Computed values

Compound; Theory; Remark; Result
P-6m2 WC(10-10) on Im-3 IrP3(100); r2SCAN+rVV10; this method failed a lab check: work of separation; work of separation 3.01 J/m²
Hf-ended orthorhombic perovskite-structured SrHfO3(101)–Ta(110) interface; r2SCAN+rVV10; this method failed a lab check: a work of adhesion's change between two substrates; "work of separation 1.99 J/m²; work of adhesion (at most twice the metal's surface energy) 1.99 J/m²; contact angle 108 degrees"
Pd3B(001)/La2Hf2O7(110) interface; r2SCAN+rVV10; this method failed a lab check: work of separation; work of separation 1.11 J/m²
hexagonal BN(0001)/LiCoO2(0001) interface; r2SCAN+rVV10; -; "work of separation 0.439 J/m²; shortest distance across 2.33 Å; interface dipole 0.0888 eV"
MgGeAs2(100)/BeSe(100) interface; r2SCAN+rVV10; -; "work of separation 0.92 J/m²; shortest distance across 2.16 Å; interface dipole -1.03 eV"
Pd5B2(11-1)/WSi2(001) interface; r2SCAN+rVV10; -; "work of separation 3.57 J/m²; shortest distance across 2.14 Å; contact potential 0.23 eV"
PbZrO3(001)/cubic SrZrO3(100) interface; r2SCAN+rVV10; -; "work of separation 2.83 J/m²; shortest distance across 2.07 Å; interface dipole 1.50 eV"
P63/mmc TaS2(0001) on Pm-3m TmTl(111); r2SCAN+rVV10; -; "work of separation 2.30 J/m²; shortest distance across 2.56 Å; contact potential 3.14 eV"
Na2Te(111)/SrCaSi(100) interface; r2SCAN+rVV10; -; "work of separation 0.891 J/m²; shortest distance across 3.03 Å; interface dipole -0.198 eV"
Mg2SiO4(010)/rhombohedral Al2O3(01-12) interface; r2SCAN+rVV10; -; "work of separation 2.11 J/m²; shortest distance across 1.81 Å; interface dipole -0.0524 eV"
BaNbO3(100)/CuAl2(110) interface; r2SCAN+rVV10; -; "work of separation 1.62 J/m²; shortest distance across 1.85 Å; contact potential -1.96 eV"
BaSe3(101)/InSe(0001) (P6_3/mmc) interface; r2SCAN+rVV10; -; "work of separation 0.28 J/m²; shortest distance across 3.08 Å; interface dipole -0.10 eV"
In2S3(001)/ZnO(11-20) interface; r2SCAN+rVV10; -; "work of separation 1.31 J/m²; shortest distance across 2.14 Å; interface dipole -0.300 eV"
Hf-ended orthorhombic perovskite-structured SrHfO3(010)–Pb(111) interface; r2SCAN+rVV10; this method failed a lab check: a work of adhesion's change between two substrates; "work of separation 0.61 J/m²; work of adhesion (at most twice the metal's surface energy) 0.61 J/m²; contact angle 72 degrees"
fluorite-structured PbF2(110)–Rh(111) interface; r2SCAN+rVV10; this method failed a lab check: a work of adhesion's change between two substrates; "work of separation 0.730 J/m²; work of adhesion (at most twice the metal's surface energy) 0.728 J/m²; contact angle 137 degrees"
CaZrO3(010)/tetragonal BaTiO3(100) interface; r2SCAN+rVV10; -; "work of separation 2.94 J/m²; shortest distance across 1.91 Å; interface dipole -2.13 eV"
P4/mbm Nb3B2(110) on Pm-3m YZn(111); r2SCAN+rVV10; -; "work of separation 3.69 J/m²; shortest distance across 2.21 Å; contact potential 0.96 eV"
P6222 NbGe2(10-10) on P4/nmm CaHI(001); r2SCAN+rVV10; this method failed a lab check: work of separation; work of separation 0.516 J/m²
P6422 TaSi2(10-10) on I4/mmm HfH2(112); r2SCAN+rVV10; -; "work of separation 3.50 J/m²; shortest distance across 1.93 Å; contact potential 0.48 eV"
Ca(001) on YB2(10−11) (aluminium diboride structure); r2SCAN+rVV10; -; "work of separation 1.68 J/m²; work of adhesion (at most twice the metal's surface energy) 1.10 J/m²; contact angle 0 degrees; spacing 2.27 Å"
Cmcm Ca3VN3(001) on I-42d CuGaSe2(110); r2SCAN+rVV10; -; "work of separation 1.35 J/m²; shortest distance across 2.53 Å; interface dipole -1.91 eV"
rhombohedral Ga2O3(10-11)/SnO2(100) interface; r2SCAN+rVV10; -; "work of separation 1.39 J/m²; shortest distance across 1.92 Å; interface dipole 0.463 eV"
Mo2C(101)/Y2C(0001) interface; r2SCAN+rVV10; -; "work of separation 3.09 J/m²; shortest distance across 2.49 Å; contact potential 0.26 eV"
tetragonal ZrO2(001)/Te(10-10) interface; r2SCAN+rVV10; -; "work of separation 0.34 J/m²; shortest distance across 2.85 Å; interface dipole 0.51 eV"